Calculated properties

## AgSnSbS4 (space group Imma, no. 74)
HSE06+SOC results
relaxation-time-normalized electrical conductivity of the undoped crystal parallel to the c axis at 300 K: 0.00077 ×10¹⁸ per Ω m s
relaxation-time-normalized electrical conductivity of the undoped crystal parallel to the c axis at 600 K: 0.13 ×10¹⁸ per Ω m s
relaxation-time-normalized electrical conductivity of the undoped crystal parallel to the c axis at 900 K: 0.88 ×10¹⁸ per Ω m s

## Li2Si (space group R-3m, no. 166)
r2SCAN+SOC results
remark: The undoped crystal's own electrons and holes change the coefficient by 10 μV/K or more up to 10²¹ per cm³ at 300 K, up to 10²¹ at 600 K and up to 10²¹ at 900 K, and the second set's often at heavier doping and lower temperature too. Those values, of which some even have their sign reversed, hang on the overlap, and on giving electrons and holes the same relaxation time. r2SCAN can close a real gap. HSE06 gives these bands no gap
intrinsic a-axis conductivity per unit relaxation time (σa/τ) at T = 300 K: 470 ×10¹⁸ per Ω m s
intrinsic a-axis conductivity per unit relaxation time (σa/τ) at T = 600 K: 470 ×10¹⁸ per Ω m s
intrinsic a-axis conductivity per unit relaxation time (σa/τ) at T = 900 K: 460 ×10¹⁸ per Ω m s
relaxation-time-normalized electrical conductivity of the undoped crystal parallel to the c axis at 300 K: 120 ×10¹⁸ per Ω m s
relaxation-time-normalized electrical conductivity of the undoped crystal parallel to the c axis at 600 K: 120 ×10¹⁸ per Ω m s
relaxation-time-normalized electrical conductivity of the undoped crystal parallel to the c axis at 900 K: 120 ×10¹⁸ per Ω m s